La₅BaO₈ (I4̄, tetragonal) / DFT-PBEsol / lowest ω_opt(Γ) (< 0 if imaginary): 49.34 cm⁻¹
ReAgKCl₆ (P3̄1c, trigonal) / r2SCAN+rVV10 / 3p orbital population per Cl atom (occupied states): 5.5 / Cl 3p-band center vs. VBM (occupied states): -3.01 eV
Cu₈HfMg₃ (P3m1, trigonal) / DFT-r2SCAN / hyperbolic bandwidth: 0.00 eV / average imaginary part of the interband relative permittivity (800–2500 nm): 63
C12H14O7 (P21) / r2SCAN+rVV10 / C–H nearest-neighbor distance: 1.08 Å / C–O nearest-neighbor distance: 1.20 Å / first-neighbor distance r(C–C): 1.33 Å
CsGeNbS₅ (P1̄, triclinic) / r2SCAN+rVV10 shifted to the HSE06 gap / calculated blueshift of the absorption onset from the bandgap: 0.00 eV / lowest photon energy with direct absorption coefficient α_dir ≥ 10 μm⁻¹: 1.83 eV / α_direct at λ = 589 nm: 11 per μm / ideal solar conversion efficiency of a 0.5 micron thick PV cell without phonon-assisted absorption: 29.7 %
Hf₂OS (P6₃/mmc, hexagonal), lattice parameters set to Hf₂CS values / DFT-HSE06 / calculated E_gap: 0.00 eV
SnSb₂Te₄ (R3̄m, rhombohedral), point defect Nb_Sb, sublattice concentration 1/8 / rVV10 / total spin magnetic moment of the cell: 2 μB / largest on-site spin moment: 1.460 μB
Ti6AgIn (Pm-3) / DFT-PBEsol / highest zone-center phonon frequency of the computed cell: 313.6 cm⁻¹ / VRH Poisson's ratio: 0.281 / polycrystalline longitudinal elastic wave velocity v_l: 5.745 km s⁻¹ / transverse wave speed c_T in a polycrystalline solid: 3.171 km s⁻¹ / θ_D^el: 411.1 K
Cr₂Ti₃VP₆O₂₄ (P1, triclinic) / r2SCAN+U / energy above hull (E_hull): 35 meV per atom / density: 3.24 g/cm³
Sc₂HgS₄ (Fd3̄m, cubic) / DFT-HSE06 / calculated E_g (direct): 1.13 eV
2H-molybdenum(IV) sulfide (P6₃/mmc, hexagonal), Cl_S–V_S center / DFT-r2SCAN / (0/-) thermodynamic transition level above the valence band edge: 0.73 eV
AuNaI₂ (P6₃/mmc, hexagonal) / r2SCAN0 / calculated E_gap: 4.61 eV